First-principles data

Within RPBE, the (010) facet of Ag2HgSnTe3S (space group No. 8) (remark: relaxed again to an a axis 10% longer than its try's) is found to have an E_ad of C using RPBE of 4.50 eV.